Simulation summary

We ran DFT-HSE06 on La2Rh (R-3m) (-2.4% biaxial strain in the (0001) plane) and found that its electronic DOS in a window of about ±0.2 eV centered on the Fermi energy is 0.859 states/eV per atom, its average band velocity magnitude at EF is 3.900 10⁵ m/s, its E_strained − E_unstrained is 7.380 meV/atom and its mean in-plane stress (negative in compression) is -1.571 GPa.

We ran DFT-r2SCAN on HgMg4S5 (R3m) and found that its Mg–S nearest-neighbor distance is 2.45 Å and its Hg–S nearest-neighbor distance is 2.54 Å.

We ran DFT-r2SCAN on PtNaO3 (R-3) and found that its Pt 5d partial density of states at the Fermi level per eV per Pt atom is 0.14 and its O 2p partial density of states at the Fermi level per eV per O atom is 0.078.

When MoVTaO6 (P-31c) is calculated with r2SCAN+U, the magnitude of ms(V) with SOC is 1.49 μ_B, the magnitude of ms(Mo) with SOC is 1.28 μ_B and the total spin moment (SOC included) is 4.00 μB per formula unit.